{"formula": "YAlO₃", "sg": "Pnma, orthorhombic", "xc": "RPBE", "polycrystalline shear modulus G [GPa]": 106, "effective isotropic Young modulus Y [GPa]": 265, "isotropic Poisson's ratio": 0.252, "elastic modulus C11 [GPa]": 282, "elastic modulus C12 [GPa]": 121, "elastic modulus C13 [GPa]": 106}